DFT results

Compound; Space group; Functional; Remark; Result
orthorhombic Mo2 P4 Ta1 Ti1; Pmm2, No. 25; r2SCAN+SOC; -; "volume of the conventional unit cell 119.5 Å³; number of formula units Z 1"
SrTiPt2Ga; I-4m2; r2SCAN-L; -; "volume of the unit cell 203.4 Å³; number of formula units Z 2; volume per atom 20.34 Å³"
tetragonal Rh2 Sc3 Sn1; P4/mmm, No. 123; DFT-r2SCAN; -; "cell volume V 112.6 Å³; number of formula units Z 1"
monoclinic Mo3 P6 Sb2 W1; Cm, No. 8; SevenNet-l3i5 (machine-learned potential); -; "unit cell volume 399.5 Å³; number of formula units Z 2"
cubic Mo7 W1; Im-3m, No. 229; DFT-PBEsol; -; "unit cell volume 245.8 Å³; number of formula units Z 2"
B2 ZrRu; Pm-3m; DFT-PBEsol; -; "cell volume V 33.75 Å³; number of formula units Z 1"
cubic Bi1 Cs2 I6 Tl1; Fm-3m, No. 225; DFT-PBE; -; "cell volume 2126 Å³; number of atoms in the cell 40"
C40 TaGe2; P6422, No. 181; mBEEF; -; "cell volume V (Z = 3) 139.9 Å³; volume per atom 15.54 Å³"
tetragonal B2 Lu1 Ru2; I4/mmm, No. 139; PBEsol+U; -; "volume of the unit cell 135.3 Å³; number of atoms in the cell 10"
monoclinic Ac1 Bi1 Fe2 O6; Cm, No. 8; r2SCAN+rVV10; -; "cell volume V 251.2 Å³; number of atoms in the cell 20"
monoclinic C1 Fe2 Ge2 Hf1 Y1; Cm, No. 8; DFT-PBEsol; -; "unit-cell volume 203.9 Å³; number of atoms in the cell 14"
thenardite (Na2SO4); -; MACE-MPA-0 (machine-learned potential); -; cell volume (Z = 8) 745.4 Å³
orthorhombic Si3 Y1; Cmcm, No. 63; DFT-r2SCAN; -; "volume of the conventional unit cell 304.8 Å³; number of atoms in the cell 16"
tetragonal Co1 Zr2; I4/mcm, No. 140; PET-OMat-S (machine-learned potential); -; "unit cell volume (Z = 4) 222.0 Å³; volume per atom 18.50 Å³"
triclinic Ge3 S6 Se2 Sn1; P1, No. 1; DFT-PBEsol; -; cell volume V (12 atoms) 305.6 Å³
trigonal Mn2 Ni1 S1 Se2; P3m1, No. 156; DFT-PBEsol; -; "volume of the unit cell 95.74 Å³; number of formula units Z 1; volume per atom 15.96 Å³"
cubic Rh1 Ta1 W2; Fm-3m, No. 225; DFT-PBEsol; -; cell volume V (16 atoms) 250.7 Å³
cubic In3 Ta1; Fm-3m, No. 225; DFT-PBE; -; unit cell volume (Z = 4) 368.0 Å³
rhombohedral Ag1 Cl2 K1; R-3m, No. 166; PBEsol+D3(BJ); doubtful: it relaxed to a cell whose proportions differ from the given one's by over 8%; conventional cell volume (hexagonal axes, 12 atoms) 394.3 Å³
orthorhombic Ag2 Ba1 Ga1 Mg1; Imm2, No. 44; DFT-r2SCAN; -; "cell volume V (10 atoms) 248.6 Å³; volume per atom 24.86 Å³"
tetragonal Cd2 Fe3 Ga1; P4/mmm, No. 123; DFT (LDA); doubtful: it relaxed to a cell whose proportions differ from the given one's by over 8%; "cell volume 80.75 Å³; number of formula units Z 1; volume per atom 13.46 Å³"
trigonal Al3 Lu9 O2 S1; P-3m1, No. 164; DFT-r2SCAN; -; cell volume (15 atoms) 311.2 Å³
trigonal Re2 S3 Te1; P3m1, No. 156; DFT (LDA); -; unit cell volume (6 atoms) 110.6 Å³
trigonal C3 Nb2 Ta4; P3m1, No. 156; r2SCAN+rVV10; -; cell volume V (Z = 1) 124.4 Å³